{"compound": "Ti2ZrScAs2", "space_group": "I4mm", "method": "r2SCAN", "remark": "metallic, and in good metals electrons carry most of the heat", "B/G": 1.61, "longitudinal speed of sound [km/s]": 6.26, "transverse sound velocity [km/s]": 3.65, "average sound speed v_avg [km/s]": 4.05, "Debye characteristic temperature [K]": 462, "κ_min [W/(m K)]": 1.1}
{"compound": "RhMgGe2", "space_group": "Cmcm", "method": "r2SCAN", "remark": "metallic, and in good metals electrons carry most of the heat", "B/G": 2.16, "longitudinal speed of sound [km/s]": 5.05, "transverse sound velocity [km/s]": 2.70, "average sound speed v_avg [km/s]": 3.02, "Debye characteristic temperature [K]": 353, "κ_min [W/(m K)]": 0.90}
{"compound": "Li6NdB3O9", "space_group": "P21/c", "method": "r2SCAN", "B/G": 2.04, "longitudinal speed of sound [km/s]": 6.56, "transverse sound velocity [km/s]": 3.57, "average sound speed v_avg [km/s]": 3.99, "Debye characteristic temperature [K]": 546, "κ_min [W/(m K)]": 1.6}
{"compound": "ZnAuCaBa", "space_group": "Amm2", "method": "r2SCAN", "remark": "metallic, and in good metals electrons carry most of the heat", "B/G": 2.66, "longitudinal speed of sound [km/s]": 2.75, "transverse sound velocity [km/s]": 1.38, "average sound speed v_avg [km/s]": 1.54, "Debye characteristic temperature [K]": 147, "κ_min [W/(m K)]": 0.31}
{"compound": "Pt2BiTe3", "space_group": "P-3m1", "method": "r²SCAN+rVV10", "remark": "metallic, and in good metals electrons carry most of the heat", "B/G": 1.98, "longitudinal speed of sound [km/s]": 3.11, "transverse sound velocity [km/s]": 1.71, "average sound speed v_avg [km/s]": 1.91, "Debye characteristic temperature [K]": 193, "κ_min [W/(m K)]": 0.42}
{"compound": "NbTa2O7F", "space_group": "Cmmm", "method": "r2SCAN", "B/G": 2.01, "longitudinal speed of sound [km/s]": 7.52, "transverse sound velocity [km/s]": 4.12, "average sound speed v_avg [km/s]": 4.59, "Debye characteristic temperature [K]": 596, "κ_min [W/(m K)]": 1.7}
{"compound": "V6Ge2P", "space_group": "P-62m", "method": "r2SCAN", "remark": "metallic, and in good metals electrons carry most of the heat", "B/G": 1.47, "longitudinal speed of sound [km/s]": 5.99, "transverse sound velocity [km/s]": 3.58, "average sound speed v_avg [km/s]": 3.96, "Debye characteristic temperature [K]": 493, "κ_min [W/(m K)]": 1.3}
{"compound": "Mo4Hf9P", "space_group": "P63/mmc", "method": "r2SCAN", "remark": "metallic, and in good metals electrons carry most of the heat", "B/G": 2.38, "longitudinal speed of sound [km/s]": 4.35, "transverse sound velocity [km/s]": 2.26, "average sound speed v_avg [km/s]": 2.53, "Debye characteristic temperature [K]": 278, "κ_min [W/(m K)]": 0.67}
{"compound": "Sr2PtAuP2", "space_group": "P-6m2", "method": "r2SCAN", "remark": "metallic, and in good metals electrons carry most of the heat", "B/G": 1.98, "longitudinal speed of sound [km/s]": 4.20, "transverse sound velocity [km/s]": 2.31, "average sound speed v_avg [km/s]": 2.57, "Debye characteristic temperature [K]": 271, "κ_min [W/(m K)]": 0.61}
{"compound": "ordered Sn0.25Ge0.5Si0.25", "space_group": "I-42d", "method": "r2SCAN", "B/G": 1.40, "longitudinal speed of sound [km/s]": 5.20, "transverse sound velocity [km/s]": 3.15, "average sound speed v_avg [km/s]": 3.48, "Debye characteristic temperature [K]": 356, "κ_min [W/(m K)]": 0.76}
{"compound": "La(CN2)Cl", "space_group": "P21/m", "method": "r2SCAN", "B/G": 2.14, "longitudinal speed of sound [km/s]": 5.50, "transverse sound velocity [km/s]": 2.95, "average sound speed v_avg [km/s]": 3.29, "Debye characteristic temperature [K]": 388, "κ_min [W/(m K)]": 1.0}
{"compound": "InF3", "space_group": "R-3c", "method": "r2SCAN", "B/G": 0.91, "longitudinal speed of sound [km/s]": 3.23, "transverse sound velocity [km/s]": 2.16, "average sound speed v_avg [km/s]": 2.36, "Debye characteristic temperature [K]": 286, "κ_min [W/(m K)]": 0.70}
{"compound": "AgIr2Mg8", "space_group": "C2/m", "method": "r2SCAN", "remark": "metallic, and in good metals electrons carry most of the heat", "B/G": 2.38, "longitudinal speed of sound [km/s]": 4.16, "transverse sound velocity [km/s]": 2.16, "average sound speed v_avg [km/s]": 2.42, "Debye characteristic temperature [K]": 273, "κ_min [W/(m K)]": 0.68}
{"compound": "NiScBC", "space_group": "P4/nmm", "method": "r2SCAN", "remark": "metallic, and in good metals electrons carry most of the heat", "B/G": 1.74, "longitudinal speed of sound [km/s]": 8.16, "transverse sound velocity [km/s]": 4.66, "average sound speed v_avg [km/s]": 5.17, "Debye characteristic temperature [K]": 701, "κ_min [W/(m K)]": 2.0}
{"compound": "GdLu7O12", "space_group": "I212121", "method": "r2SCAN", "B/G": 2.22, "longitudinal speed of sound [km/s]": 5.26, "transverse sound velocity [km/s]": 2.79, "average sound speed v_avg [km/s]": 3.12, "Debye characteristic temperature [K]": 384, "κ_min [W/(m K)]": 1.0}
{"compound": "Ti5Sr5O13", "space_group": "P-1", "method": "r²SCAN+U", "B/G": 1.86, "longitudinal speed of sound [km/s]": 6.91, "transverse sound velocity [km/s]": 3.87, "average sound speed v_avg [km/s]": 4.30, "Debye characteristic temperature [K]": 542, "κ_min [W/(m K)]": 1.5}
{"compound": "Fe2YB2", "space_group": "P-1", "method": "r2SCAN", "remark": "metallic, and in good metals electrons carry most of the heat", "B/G": 1.60, "longitudinal speed of sound [km/s]": 6.10, "transverse sound velocity [km/s]": 3.56, "average sound speed v_avg [km/s]": 3.95, "Debye characteristic temperature [K]": 508, "κ_min [W/(m K)]": 1.4}
{"compound": "AlLa3C3", "space_group": "Pmma", "method": "r²SCAN+rVV10", "remark": "metallic, and in good metals electrons carry most of the heat", "B/G": 1.95, "longitudinal speed of sound [km/s]": 4.59, "transverse sound velocity [km/s]": 2.53, "average sound speed v_avg [km/s]": 2.82, "Debye characteristic temperature [K]": 301, "κ_min [W/(m K)]": 0.69}
{"compound": "Al2Ag10Sr", "space_group": "Fmmm", "method": "r2SCAN", "remark": "metallic, and in good metals electrons carry most of the heat", "B/G": 3.30, "longitudinal speed of sound [km/s]": 3.79, "transverse sound velocity [km/s]": 1.76, "average sound speed v_avg [km/s]": 1.98, "Debye characteristic temperature [K]": 222, "κ_min [W/(m K)]": 0.58}
{"compound": "PtTa2Se4S2", "space_group": "C2/m", "method": "r²SCAN+rVV10", "remark": "metallic, and in good metals electrons carry most of the heat", "B/G": 1.92, "longitudinal speed of sound [km/s]": 3.08, "transverse sound velocity [km/s]": 1.70, "average sound speed v_avg [km/s]": 1.90, "Debye characteristic temperature [K]": 204, "κ_min [W/(m K)]": 0.47}
{"compound": "MgNi4Al8", "space_group": "I4/mmm", "method": "r2SCAN", "remark": "metallic, and in good metals electrons carry most of the heat", "B/G": 1.71, "longitudinal speed of sound [km/s]": 7.29, "transverse sound velocity [km/s]": 4.18, "average sound speed v_avg [km/s]": 4.64, "Debye characteristic temperature [K]": 576, "κ_min [W/(m K)]": 1.5}
{"compound": "Heusler InPd2Er", "method": "r2SCAN", "remark": "metallic, and in good metals electrons carry most of the heat", "B/G": 3.11, "longitudinal speed of sound [km/s]": 3.96, "transverse sound velocity [km/s]": 1.88, "average sound speed v_avg [km/s]": 2.11, "Debye characteristic temperature [K]": 237, "κ_min [W/(m K)]": 0.61}
{"compound": "In6HfSc", "space_group": "P4/mmm", "method": "r2SCAN", "remark": "metallic, and in good metals electrons carry most of the heat", "B/G": 3.28, "longitudinal speed of sound [km/s]": 3.49, "transverse sound velocity [km/s]": 1.62, "average sound speed v_avg [km/s]": 1.83, "Debye characteristic temperature [K]": 193, "κ_min [W/(m K)]": 0.47}
{"compound": "NbV2W", "space_group": "Fm-3m", "method": "r2SCAN", "remark": "metallic, and in good metals electrons carry most of the heat", "B/G": 6.78, "longitudinal speed of sound [km/s]": 4.99, "transverse sound velocity [km/s]": 1.75, "average sound speed v_avg [km/s]": 1.99, "Debye characteristic temperature [K]": 240, "κ_min [W/(m K)]": 0.78}